compound  space group  method  energy above the convex hull [meV atom⁻¹]  cohesive energy [eV per atom]  DOS at E_F [per eV per atom]  band-structure Sommerfeld coefficient γ_band [mJ/(mol K²)]  density [g/cm³]  SOC-corrected formation energy [eV per atom]
B2Hf2Ru5Ta  P4/mbm  DFT (r2SCAN)  0.0  7.20  0.30  7.0  12.95  -0.752
Au2Pd2Ta  C2/m  DFT (r2SCAN)  0.0  4.93  0.31  3.60  16.27  -0.350